crystal, space group, system, method, remark, result
spinel AgIn5S8, -, negative charge carriers (e⁻), r2SCAN + SOC, "The undoped crystal's own electrons and holes change the coefficient by 10 μV/K or more up to 10¹⁸ per cm³ at 600 K and up to 10¹⁹ at 900 K, and the second set's often at heavier doping and lower temperature too. Those values hang on the gap, and on giving electrons and holes the same relaxation time. r2SCAN usually makes a gap too narrow. HSE06 gives these bands a gap of 0.95 eV", Seebeck coefficient at 600 K (doping 1e+18 per cm³) -253 μV/K; Seebeck coefficient at 600 K (doping 1e+19 per cm³) -146 μV/K; Seebeck coefficient at 600 K (doping 1e+20 per cm³) -46 μV/K
intermetallic Ag5Zn4Al, R-3m, -, "r2SCAN, from the Fermi surface", -, mean plasma frequency 8.82 eV
intermetallic La3Rh2CuIn3(10-10) slab, P-62m, 13.0 Å film, HSEsol, doubtful, density of states within about 0.2 eV of the Fermi level 0.421 states/eV per atom
KYbSiS4, P21, -, r2SCANh, -, calculated least direct gap 1.17 eV
intermetallic BaCaAu4Sn2, R-3m, -, DFT-r2SCAN, -, mean Bader charge (Ba) 1.35 e; mean Bader charge (Ca) 1.40 e; mean Bader charge (Au) -0.86 e; mean Bader charge (Sn) 0.34 e
lithium silver lanthanum bromide Li2AgLaBr6, R3, -, r2SCAN+rVV10, -, field gradient Vzz (Ag) 2.41 ×10²¹ V/m²; field gradient's asymmetry (Ag) 0.00; field gradient Vzz (La) 3.83 ×10²¹ V/m²; field gradient's asymmetry (La) 0.00; quadrupole coupling size (La) 19.1 MHz; highest NQR line (La) 4.09 MHz
Rb2AgBiF6, Fm-3m, on the lattice of Rb2AgYF6, DFT-r2SCAN, -, median energy of the optical transitions 9.467 eV
Mg5PbSSe5, R3, -, RS-DDH, -, calculated smallest direct gap 3.155 eV
barium strontium tin nitride BaSrSn2N4, I-4, 1 + 1 superlattice, PET-OMat-S (machine-learned potential), -, energy of formation -0.34 eV/atom
AlB3N4, P-4m2, -, PET-OMat-S (machine-learned potential), without LO-TO splitting, top optical phonon 1138 cm-1
SbP5O15, P21/m, -, r2SCAN+rVV10, -, electron mass (along a) 0.54 m_e; electron mass (along b) 0.69 m_e; electron mass (normal to the ab plane) 16 m_e
calcium yttrium fluoride CaY2F8, C2/m, -, DFT-PBEsol, -, lowest optical phonon at the zone centre (negative if imaginary) 64.32 cm⁻¹; mean electronic relative permittivity 2.249; long-wavelength refractive index (mean over directions) 1.500
HgC4N2H14Cl4(001) slab, P21/c, -, r2SCAN+rVV10, -, surface semilocal electron affinity 4.06 eV; surface semilocal ionisation energy 6.69 eV
cubic Laves phase lanthanum dialuminide, Fd-3m, -, DFT-r2SCAN, -, field gradient Vzz (La) 0.00 ×10²¹ V/m²; field gradient Vzz (Al) 1.49 ×10²¹ V/m²; field gradient's asymmetry (Al) 0.00; quadrupole coupling size (Al) 5.29 MHz; highest NQR line (Al) 1.59 MHz
intermetallic Sc3Ni2Ru, P4/mmm, -, DFT-r2SCAN, -, "electrons per atom (filled shells, Sc 3d) 1.9; band centre from the Fermi level (filled shells, Sc 3d) -2.19 eV; electrons per atom (filled shells, Ni 3d) 8.9; band centre from the Fermi level (filled shells, Ni 3d) -2.10 eV; electrons per atom (filled shells, Ru 4d) 7.6; band centre from the Fermi level (filled shells, Ru 4d) -2.14 eV"
Na2PbI4, Cmmm, -2.4% biaxial strain in the (001) plane, DFT-PBEsol, -, volume 36.4 Å³/atom